Calculated properties

[r²SCAN] NbCo2B2 (space group P21/m): NN Co–B separation = 1.93 Å, NN Nb–B separation = 2.43 Å
[r²SCAN] Au6Zn (space group P4/mmm): ρλ figure of merit along the worst transport axis = 15.0 ×10⁻¹⁶ Ω m²